| Formula | Space group | System | Method | Remark | Result | experiment |
|---|---|---|---|---|---|---|
| Zr4SnC2Bi | P-6m2 | - | r2SCAN | - | shear modulus 72.6 GPa; Young's modulus 184 GPa; Poisson ratio 0.26; density 8.05 g/cm³; hydrostatic bulk modulus 130 GPa; universal anisotropy index 0.06 | - |
| InAl3As4 | P-43m, No. 215 | antisite As on the In sublattice (As_In) | HSE06 | - | emission width at 300 K (hole capture at charge 0) 0.22 eV | - |
| BeCdSi2As4 | I-4 | (100) surface, ending in 2 As over BeCdSi2, from the bulk band edges | r2SCAN | - | surface ionization energy 5.17 eV | - |
| NASICON-type calcium zirconium phosphate | - | neutral vacancy on the Ca sublattice (V_Ca), Ca-rich limit | r2SCAN | - | formation energy 10.76 eV | - |
| Ag2CuPO4 | P1, No. 1 | (1-10) face, outermost layer Ag, subsurface O and, on the other side, outermost layer O, subsurface Cu | r2SCAN | - | mean surface energy 0.49 J/m²; mean tensile surface stress averaged over directions 0.5 N/m | - |
| Zn3GaCr8S16 | R3m, No. 160 | 600 K | r2SCAN | metallic, and in good metals electrons carry most of the heat; the lattice part leaves out scattering by electrons, so may be too high | lattice thermal conductivity (a) 8.0 W/(m K); lattice thermal conductivity (b) 8.0 W/(m K); lattice thermal conductivity (c) 8.6 W/(m K) | - |
| Ti on GaN(10-10) | - | - | r2SCAN with HSE06 band edges | this method failed its lab check | electron barrier 0.89 eV; hole barrier 2.26 eV | Ti on GaN: Schottky barrier for electrons 0.58 eV (film, current-voltage), Schottky barrier for holes 2.3 eV (p-type, chemically cleaned, air-exposed, SXPS) |
| Zn2GeO4 | R-3 | -1% uniaxial strain along [0001] | rigid-ion Morse (force field) | - | lowest optical phonon at the zone centre (negative if imaginary) 70.47 cm⁻¹ | - |
| Ag3TeS3 | P2_1/m, No. 11 | - | r2SCAN | - | field gradient Vzz (Te) -95.1 ×10²¹ V/m²; field gradient's asymmetry (Te) 0.22 | - |
| BaGe2P2 | P42mc | - | r2SCAN | signs depend on the cell's orientation | electrons' part of the Pockels coefficient (r33) -3.02 pm/V; electrons' part of the Pockels coefficient (r51) -0.58 pm/V; electrons' part of the Pockels coefficient (r13) -0.54 pm/V | - |
| TaPd2Te3 | P21/m | - | r2SCAN+rVV10 | - | elastic constant (C46) 11.9 GPa | - |
| FeOs2O8 | P-3, No. 147 | - | r2SCAN | - | Curie temperature 603 K; mean field temperature 983 K; Curie Weiss temperature 983 K; magnon bandwidth 368 meV | - |
| Mg3Pd2Ga9 | Immm | - | r2SCAN | - | elastic constant (C11) 134 GPa; elastic constant (C12) 66.1 GPa; elastic constant (C13) 58.1 GPa; elastic constant (C22) 148 GPa; elastic constant (C23) 39.4 GPa; elastic constant (C33) 139 GPa | - |
| cubic hafnium vanadate | Pa-3, No. 205 | antisite vanadium on the Hf sublattice | r2SCAN with HSE06 band edges | - | transition level above valence band (+1/0) 2.42 eV; transition level below conduction band (+1/0) 1.73 eV; transition level above valence band (0/-1) 2.98 eV; transition level below conduction band (0/-1) 1.16 eV; transition level above valence band (-1/-2) 3.78 eV | - |
| Ni2Pt5Zn | Pbam | - | r2SCAN | - | site moments (Ni) 0.95 μB | - |
| Na3FeO3 | P2_1/c, No. 14 | - | r2SCAN+U | - | energy above hull 0.0 meV/atom; density 3.04 g/cm³ | - |
| ZnPtF6 | R-3, No. 148 | vacancy on the Zn sublattice (V_Zn) | r2SCAN with HSE06 band edges | further charges may be stable | transition level above valence band (-1/-2) 2.32 eV; transition level below conduction band (-1/-2) 2.04 eV | - |
| SrMg11Pd | C2/m, No. 12 | - | r2SCAN | - | mean Bader charge (Sr) 1.26 e; mean Bader charge (Pd) -5.66 e | - |
| BiNiSbO6 | P42nm | - | r2SCAN+U | - | distance to the next valence band of its spin 0.00 eV | - |
| ErSCl | Pmmn, No. 59 | 2D sheet, 2-layer slab | r2SCAN+D3(BJ) | - | magnetic moment 1.00 μB/atom | - |
| Nb4AlC3 | P6_3/mmc, No. 194 | - | optB88-vdW | - | bulk modulus 215 GPa | - |
| CsCoPuSe3 | Cmcm, No. 63 | - | HSE06 | - | calculated band gap 0.45 eV | - |
| Be4SiN4 | P-43m | - | r2SCAN | - | volume 7.3 Å³/atom | - |
| MgIn2(BO3)2 | P-1, No. 2 | - | r2SCAN | - | bulk over shear modulus 2.34; longitudinal sound speed 5.58 km/s; transverse sound speed 2.91 km/s; mean sound speed 3.26 km/s; Debye temperature 425 K; minimum lattice thermal conductivity 1.2 W/(m K) | - |